| formula | symmetry | functional | remark | result |
|---|---|---|---|---|
| Ge2O3 | P21/c | r2SCAN meta-GGA | - | cell volume (20 atoms) 218.7 Å³ |
| PbHgSeTe | P63mc | PET-OMAD-S+D3(BJ) (machine-learned potential) | - | unit cell volume (Z = 2) 257.6 Å³ |
| gallium nitride (GaN) | P63/mmc, No. 194 | SCAN | - | unit-cell volume (4 atoms) 38.43 Å³ |
| BaYAgSe3 | Cmcm | r2SCAN+D3(BJ) | - | volume of the conventional unit cell 639.3 Å³; number of formula units Z 4 |
| YCd2AsO6 | R3, No. 146 | r2SCAN meta-GGA | - | unit cell volume (hexagonal axes) 362.8 Å³; number of formula units Z 3 |
| W2MoSi6 | C222 | AM05 | - | volume of the unit cell (Z = 2) 237.1 Å³ |
| ordered Y2Co2In0.5Ga0.5 | P4/m, No. 83 | HSE06 hybrid DFT | doubtful: it relaxed to a cell whose proportions differ from the given one's by over 8% | unit cell volume 209.3 Å³; number of atoms in the cell 10 |
| SrCoAl | P4/nmm, No. 129 | r2SCAN meta-GGA | - | volume of the conventional unit cell (Z = 2) 142.7 Å³ |
| beta-titanium | - | DFT (PBE) | - | conventional cell volume (2 atoms) 34.42 Å³; volume per atom 17.21 Å³ |
| BeAg2GeSe4 | Aem2 | r2SCAN meta-GGA | - | unit cell volume (32 atoms) 748.2 Å³ |
| Na3LaO3 | P-31m, No. 162 | r2SCAN meta-GGA | - | volume of the unit cell (14 atoms) 219.7 Å³; volume per atom 15.69 Å³ |
| ZnSc2S2Se2 | Cmm2, No. 35 | DFT-LDA | - | cell volume (14 atoms) 342.0 Å³; volume per atom 24.43 Å³ |